compound, space group, method, result, expt.
ZnPtO2, "P4_2/mmc, tetragonal", r2SCAN, "proportion of the positive part of the thermal expansion coefficient α at room temperature cancelled by phonons with Grüneisen parameter γ < 0, from the r2SCAN functional 37 %", -
orthorhombic GdVO3, -, r2SCAN, "proportion of the positive part of the thermal expansion coefficient α at room temperature cancelled by phonons with Grüneisen parameter γ < 0, from the r2SCAN functional 2 %; α_V/3 at room temperature (r2SCAN, full QHA) 4.3 ppm/K; thermal pressure slope ΔP_th/ΔT from 300 to 1000 K (r2SCAN) 2.40 MPa/K", -
B-phase VO2, -, r2SCAN, "proportion of the positive part of the thermal expansion coefficient α at room temperature cancelled by phonons with Grüneisen parameter γ < 0, from the r2SCAN functional 13 %; α_V/3 at room temperature (r2SCAN, full QHA) 4.7 ppm/K; adiabatic-to-isothermal elastic relaxation strength at room temperature with the r2SCAN meta-GGA 3.34 parts per thousand", "VO2 (monoclinic, low-temperature, P21/c): linear thermal expansion coefficient 6.4 10⁻⁶/K (290 to 335 K, average over directions)"
zinc blende AlP, -, r2SCAN, "proportion of the positive part of the thermal expansion coefficient α at room temperature cancelled by phonons with Grüneisen parameter γ < 0, from the r2SCAN functional 27 %; α_V/3 at room temperature (r2SCAN, full QHA) 3.5 ppm/K", linear thermal expansion coefficient 4.5 10⁻⁶/K (zinc blende)
TmCoC2, Amm2, r2SCAN, "proportion of the positive part of the thermal expansion coefficient α at room temperature cancelled by phonons with Grüneisen parameter γ < 0, from the r2SCAN functional 0.00 %; α_V/3 at room temperature (r2SCAN, full QHA) 7.4 ppm/K", -